Computed values

| Compound | Space group | Case | Theory | Remark | Result |
|---|---|---|---|---|---|
| thallium silver uranium telluride (Tl2Ag2UTe4) | C2/m | - | r2SCAN+rVV10 | - | mean Bader basin volume (Tl) 31.1 Å³; mean Bader basin volume (Ag) 20.9 Å³; mean Bader basin volume (U) 22.6 Å³; mean Bader basin volume (Te) 37.5 Å³ |
| monoclinic HfO<sub>2</sub> | - | S-for-O substitution adjacent to an interstitial H atom (S<sub>O</sub>–H<sub>i</sub>) | r2SCAN | S_O–H_i(+7) is lower with its parts further apart; S_O–H_i(+7) may not be converged; S_O–H_i(+5) may not be converged; a level of S_O–H_i may be missing | transition level above valence band (+7/+5) 0.05 eV |